DFT results

Within r2SCAN+rVV10, against HSE06's band edges, hydrogen at an interstitial site (H_{i}) in ordered AgIn0.5Ga0.5TeSe (space group C2) is found to have a defect's deepest level, from the nearer band edge of 0.15 eV, a defect's donor level, below the conduction-band bottom of 0.15 eV, a defect's acceptor level, above the valence-band top of 1.00 eV and a formation energy of interstitial H⁺ at the valence-band top of 0.82 eV.
Within r2SCAN, against HSE06's band edges, arsenic at an interstitial site (As_{i}) in ordered Sn0.75Ge0.25O2 (space group Immm) is found to have a defect's deepest level, from the nearer band edge of 0.94 eV.
Gallium at an interstitial site (Ga_{i}) in magnesium cadmium selenide Mg2CdSe3 (space group Cc) was studied in r2SCAN+rVV10, against HSE06's band edges, where its defect's deepest level, from the nearer band edge equals 0.97 eV.